Computed values

CB electrons in YHSe (P-6m2, No. 187) was studied in HSE06 with spin–orbit coupling, where its 600 K Seebeck coefficient when doped to 1e+18 carriers per cubic centimeter equals -422 μV/K, its 600 K Seebeck coefficient when doped to 1e+19 carriers per cubic centimeter equals -230 μV/K and its 600 K Seebeck coefficient when doped to 1e+20 carriers per cubic centimeter equals -84 μV/K.